Simulation summary

r2SCAN+rVV10 run on NiAl(110) on MoSi2(001) (molybdenum disilicide structure) finished: separation work = 3.07 J/m², effective work of adhesion min(W_sep, 2γ_metal) = 3.07 J/m², Young's contact angle = 58 deg, equilibrium interfacial distance d_0 = 1.79 Å
r2SCAN and r2SCAN+rVV10 run on InS (P-6m2) finished: largest component of the Pockels tensor = 2.77 pm/V, largest product of the cubed refractive index and the Pockels coefficient = 45.4 pm/V, maximum electro-optic figure of merit n³r/ε (ε along the field) = 4.62 pm/V
r2SCAN+rVV10 shifted to the HSE06 gap run on Ba2LaInSe5 (Cmc21) finished: static index of refraction (electronic only) = 2.48, optical permittivity ε_opt = 6.15, 589 nm refractive index = 2.76, long-wavelength birefringence = 0.073, birefringence at 589 nm = 0.159, lowest photon energy with direct absorption coefficient α_dir ≥ 1 μm⁻¹ = 2.06 eV
a dielectric-dependent hybrid + SOC run on β-Al0.25In0.5Ga1.25O3/β-Ga1.75Al0.25O3 heterojunction on a (010) β-Al0.75In0.5Ga0.75O3 substrate (remark: this method failed a lab check: barrier for holes) finished: VBO (first layer − the second layer) = 0.0652 eV
r2SCAN+U run on CoGaTeO6 (C2/c) finished: unsigned quadrupole coupling constant (QCC) of Ga = 9.69 MHz, maximum gallium nuclear quadrupole resonance (NQR) frequency = 4.86 MHz, electric field gradient (EFG) V_zz at tellurium nuclei = 3.33 ×10²¹ V/m², Te-site field-gradient asymmetry parameter = 0.82
DFT (PBEsol) run on Sc2O (Fd-3m) finished: elastic shear modulus = 49 GPa, Young modulus = 128 GPa
r2SCAN+rVV10 run on TaNiTe2 (Pmna) finished: spectral reflectance R(λ) at 450 nm = 39 %, spectral reflectance R(λ) at 550 nm = 42 %, spectral reflectance R(λ) at 633 nm = 41 %, spectral reflectance R(λ) at 650 nm = 41 %
r2SCAN meta-GGA run on Fe7Co (Im-3m) finished: L* = 77, CIELAB a* (+ red, − green) = 1, CIELAB b* = 0.00, chroma in the CIE L*a*b* colour space = 1
r2SCAN meta-GGA run on Ti2InC (P63/mmc) finished: volume = 15.0 Å3/atom
r2SCAN+rVV10 run on WMo2Se4S2 (P3m1) finished: energy separation ΔE to the next valence band = 0.09 eV
rVV10 run on OsTlOCl4 (C2/m), +1% biaxial strain in the (100) plane finished: lowest q = 0 optical phonon frequency ν_opt (minus sign if imaginary) = 37.63 cm⁻¹
r2SCAN meta-GGA run on HfZr2NiRh2Al3 (Amm2) finished: density of states at the Fermi level with spin-orbit coupling = 0.49 per eV per atom, atomisation energy per atom including spin-orbit effects = 5.63 eV/atom
HSE06 + SOC run on Ga0.8125In0.1875N/Al0.75In0.25N heterojunction on a (10−10) GaN substrate finished: calculated band gap E_g of the first layer = 2.484 eV, calculated band gap E_g of the second layer = 3.597 eV
r2SCAN meta-GGA run on PdPtAu6 (P4/mmm) finished: elastic constant C11 = 187 GPa, elastic constant C12 = 159 GPa, elastic constant C13 = 161 GPa, elastic constant C33 = 188 GPa, elastic constant C44 = 31.2 GPa, elastic constant C66 = 30.8 GPa
r2SCAN meta-GGA run on NbMo3 (P4/mmm) finished: Nb 4d PDOS at E_F (states/eV/Nb atom) = 0.27, Mo 4d PDOS at E_F (states/eV/Mo atom) = 0.41
r2SCAN meta-GGA run on SrYAgSeS2 (Cmcm) finished: energy separation ΔE to the next valence band = 0.00 eV
r2SCAN+rVV10 run on K4Re2OCl10 (I4/mmm) finished: net magnetization = 0.00 Bohr magnetons per atom
HSE06 with spin-orbit coupling where it matters, over all directions run on CdAu2SiO4 (I-4) finished: m_e* = 0.55 m_0
PET-OMat-S (machine-learned potential) run on CoCu3Al6 (P3m1) finished: bulk modulus B = 112 GPa
r2SCAN meta-GGA run on TiMnRuGa (F-43m) finished: maximum spin moment within an atomic sphere = 3.35 μ_B
r2SCAN meta-GGA run on Fe3GaSi2 (P6/mmm), (10-10) surface finished: specific surface energy = 1.83 J/m²
r2SCAN meta-GGA run on Tb3NS3 (Pnma), at 600 K finished: lattice heat conductivity = 1.4 W/m-K, isotopically pure lattice thermal conductivity = 1.4 W/m-K, lattice thermal conductivity at a grain size of 100 nm = 1.2 W/m-K, lattice component of thermal diffusivity = 0.73 mm²/s, heat capacity at constant volume (C_v) = 1.89 MJ/(m³ K), mode-heat-capacity-weighted average anharmonic linewidth as a percentage of frequency = 3.9
r2SCAN + SOC run on RhPd4Pt5 (P4/mmm) finished: MAE density = 2.15 MJ/m³, magnetocrystalline anisotropy (MCA) = 2.0 meV per magnetic atom, μ₀H_a = 19 T, dimensionless magnetic hardness (κ) = 5.69, upper limit of the energy product = 17 kJ/m³, spin part of the magnetisation = 0.29 T
HSE06 hybrid DFT run on Pd5Si (R32) (remark: without LO-TO splitting) finished: highest Γ-point phonon frequency = 241 cm⁻¹
HSE06 hybrid DFT run on TiCu3S4 (I-42m), neutral sulfur-on-titanium antisite, 32-atom cell, from the pure elements (remark: doubtful: it includes the strain energy of another functional's geometry) finished: ΔE_f = 5.34 eV
r2SCAN meta-GGA run on Pb2B2O5 (P1) finished: Kurtz–Perry effective second-harmonic generation coefficient d_KP = 3.15 pm/V, largest nonlinear optical coefficient d with fundamental and second harmonic polarised in the same direction = 5.20 pm/V, Miller's rule coefficient Δ = 0.099 pm/V
r2SCAN meta-GGA run on SrAg8Al4 (I4/mmm) finished: Fermi velocity (RMS average) = 7.46 10⁵ m/s, plasma energy along the a direction = 4.49 eV, unscreened plasma frequency along b = 4.49 eV, ω_p,c = 5.29 eV
r2SCAN meta-GGA run on Fe2MnSn (I4mm) finished: Fe 3d PDOS at E_F (states/eV/Fe atom) = 0.69, Mn 3d PDOS at E_F (states/eV/Mn atom) = 0.45, Sn 5s PDOS at E_F (states/eV/Sn atom) = 0.016, Sn 5p PDOS at E_F (states/eV/Sn atom) = 0.10
r2SCAN meta-GGA run on Ag2OF (P-6m2) finished: formation energy per atom = -0.54 eV/atom
r2SCAN meta-GGA run on WIr2 (Pnma) finished: number of electrons in occupied 5d states per W atom = 4.9, W 5d-band center vs. E_F (occupied states) = -3.60 eV, number of electrons in occupied 5d states per Ir atom = 7.8, Ir 5d-band center vs. E_F (occupied states) = -3.95 eV
r2SCAN meta-GGA run on NaNdO2 (R-3m) finished: elastic shear modulus = 45 GPa, Young modulus = 113 GPa
DFT (PBEsol) run on Ag3SF2 (010) surface (Immm), 9.8 Å film finished: average DOS within approximately ±0.2 eV of the Fermi level = 0.264 states/eV per atom